DFT results

C₁₉H₁₂ClF₃O₃ [P1̄]
functional: r2SCAN+rVV10
formation enthalpy: -0.3 eV per atom

Sr₃SbBr₃ [Pm3̄m]
functional: PET-OMAD-S+D3(BJ) (machine-learned potential)
formation enthalpy: -1.9 eV per atom

pyrite iron(II) disulfide [Pa3̄]
functional: rVV10
formation enthalpy: -0.5 eV per atom
observed: formation enthalpy = -178.2 kJ/mol, or -0.6156 eV/atom (pyrite, 298.15 K)

RbGaP [C2/m]
functional: PET-MAD-S 1.6 (machine-learned potential)
formation enthalpy: -0.5 eV per atom

Ag3CrO6 [Cmc21]
functional: DFT-r2SCAN
formation enthalpy: -0.8 eV per atom

NbRuCo₄ [F4̄3m]
functional: DFT (LDA)
remark: doubtful
formation enthalpy: -0.1 eV per atom

Pb₂HfZrO₆ [Cm]
functional: DFT-r2SCAN
formation enthalpy: -2.7 eV per atom

Tb(OH)₂Cl [P2₁/m]
functional: r2SCAN+rVV10
formation enthalpy: -2.4 eV per atom

ordered Hf₀.₅Ti₂.₅In₂ [P4/mmm]
functional: DFT-r2SCAN
formation enthalpy: -0.2 eV per atom

Nb₂Ni [I4/mcm]
functional: DFT-r2SCAN
formation enthalpy: -0.2 eV per atom

Sr3CaAu4P4 [C2/m]
functional: DFT-PBEsol
formation enthalpy: -0.9 eV per atom

In₃BSb₄ [P4/mmm]
functional: PET-MAD-S 1.6 (machine-learned potential)
formation enthalpy: 0.4 eV per atom

Au₃SnBi₂ [I4/mmm]
functional: DFT-HSE06
formation enthalpy: 0.0 eV per atom

CdZn2O3 [Cmc21]
functional: DFT-HSE06
formation enthalpy: -1.4 eV per atom

MgCu₂Zn₆ [Immm]
functional: DFT-r2SCAN
formation enthalpy: 0.0 eV per atom

HoRhGe [Pnma]
functional: DFT-r2SCAN
formation enthalpy: -1.1 eV per atom

Ba₂NpTaO₆ [C2/m]
functional: DFT-r2SCAN
formation enthalpy: -3.3 eV per atom

Hf₀.₉₃₈Cr₀.₀₆₂O₂ [P2₁/c], statistically disordered mixed crystal
functional: DFT-r2SCAN
formation enthalpy: -3.7 eV per atom

Tb₄RhIn [F4̄3m]
functional: DFT-r2SCAN
formation enthalpy: -0.6 eV per atom

CrTi2O7 [P-1]
functional: r2SCAN+rVV10
formation enthalpy: -2.7 eV per atom

CePa₄O₁₀ [I4/mmm]
functional: DFT-r2SCAN
formation enthalpy: -3.9 eV per atom

V₉Te₈ [P1]
functional: r2SCAN+rVV10
formation enthalpy: -0.5 eV per atom

Zr₃RhZn₃Ge₂ [P6̄2m]
functional: DFT-HSE06
remark: doubtful: it includes the strain energy of another functional's geometry
formation enthalpy: -0.7 eV per atom

LaAu2Al [R-3m]
functional: DFT-r2SCAN
formation enthalpy: -0.8 eV per atom

sodium trifluorostannate [Pnma]
functional: DFT-r2SCAN
formation enthalpy: -2.6 eV per atom

La₅Ga₄ [C2/m]
functional: DFT-r2SCAN
formation enthalpy: -0.6 eV per atom

NaAlUO5 [C2/c]
functional: DFT-r2SCAN
formation enthalpy: -3.0 eV per atom

HfZrZn [Fmmm]
functional: DFT-r2SCAN
formation enthalpy: -0.2 eV per atom

CsK₂GaSb₂ [Ibam]
functional: r2SCAN+rVV10
formation enthalpy: -0.5 eV per atom

Ag₃Ge [P6₃/mmc]
functional: DFT-PBEsol
formation enthalpy: 0.1 eV per atom

Pr₂SbO₂ [I4/mmm]
functional: DFT-r2SCAN
formation enthalpy: -2.8 eV per atom

ordered Hf₀.₅Zr₀.₅B [Amm2]
functional: DFT-PBEsol
formation enthalpy: -0.7 eV per atom